First-principles data

When ScHf2Mn9 [P1, no. 1] is calculated with DFT (r2SCAN), the N(EF) with SOC is 0.70 per eV per atom and the cohesive energy including spin-orbit coupling is 3.84 eV atom⁻¹.